Simulation summary

r²SCAN predicts that tetragonal HgLiPS₄ (space group #82) has an isochoric specific heat at 298 K of 0.408 J/(g K).

r²SCAN predicts that a dilute Ga solute in MnP-type IrSi (space group #62) has a heat of solution of Ga on Ir's site of 0.55 eV, a heat of solution of Ga on Ir's site at saturation of 0.88 eV, a change of volume by one atom of Ga on Ir's site of 3.7 Å³ and a binding energy of Ga on Ir's site with a vacancy of -0.34 eV.

MS-PBEl predicts that AgZr3 (space group P-6m2) has a density of states within about 0.2 eV of the Fermi level of 1.047 states/eV per atom and a mean Fermi velocity of 3.272 10⁵ m/s.

r²SCAN predicts that Ca2Pd4ZnSb3 (space group P-4m2) has an interband ε2 (3 eV) of 6.2 and an interband ε2 (5 eV) of 6.1.

r²SCAN gives the monoclinic Cu₄Ni₃ (001) surface (space group #12) (10.4 Å film) a surface energy of 2.1 J/m2.

r²SCAN gives tetragonal ZnCu₂Ca₃ (space group #123) a states at the Fermi level of 0.80 per eV per atom.

r²SCAN + SOC gives cubic ordered GaAs₀.₈₇₅P₀.₁₂₅ (space group #216) a undoped Seebeck coefficient (600 K) of -572 μV/K and a undoped Seebeck coefficient (900 K) of -357 μV/K.

r²SCAN+U and HSE06 gives trigonal VMgBaF₆ (space group #163) a strongest infrared line of 393 cm-1, a strongest infrared line's intensity of 970 km/mol, a total infrared intensity of 2066 km/mol and a highest polar longitudinal frequency of 529 cm-1.

r²SCAN predicts that tetragonal PdPtCo₂Si₂ (space group #99) (+0.75% uniaxial strain along [110]) has a calculated band gap of 0.0 eV.

r²SCAN predicts that tetragonal AlW (space group #129) has a density of 11.41 g/cm³, an energy above competing phases of 27 meV/atom, a cohesive energy of 5.90 eV/atom and a states at Fermi level of 0.40 per eV per atom.

GGA-PBEsol predicts that Pt2CoNiAl6 (space group Pm) has a volume of 15 Å³/atom.

r²SCAN+rVV10 predicts that the orthorhombic Ba₃SiI₂ (111) surface (space group #70) (top layer Ba, then I) has an outer atoms move out from slab middle (Ba) of -0.30 Å.